First-principles data

r2SCAN with HSE06 band edges run on erbium copper tin sulfide (Er₃CuSnS₇) (No. 173), Zr atom occupying an Er lattice site, in the growth regime where the defect forms most readily finished: charge-state +1 formation energy (E_F at the VB maximum) = -0.57 eV
r2SCAN with HSE06 band edges run on CdGaON (No. 29), In atom occupying a Cd lattice site, Δμ from equilibrium with the host's decomposition products finished: charge-state +1 formation energy (E_F at the VB maximum) = -1.60 eV, charge-state 0 formation energy (E_F at the VB maximum) = 0.04 eV